[r²SCAN with spin–orbit coupling] Li2CaMg2Si2 (R-3m): r2SCAN band gap with spin-orbit coupling = 0.00 eV
[r²SCAN with spin–orbit coupling] BaBi2Ga2O7 (C2): r2SCAN band gap with spin-orbit coupling = 3.31 eV